HSE gives tetragonal ZnSrAsF in P4/nmm, #129 a magnetic moment per formula unit of 0.00 μB.